Calculated properties

At the PET-OMat-S+D3(BJ) (machine-learned potential) level, CuAu-ordered In₀.₅Ga₀.₅P (P4̄m2, #115) (+3% (001) biaxial strain) shows a strain energy per atom of 12.34 meV per atom and an average in-plane normal stress (+ tensile, − compressive) of 2.829 GPa.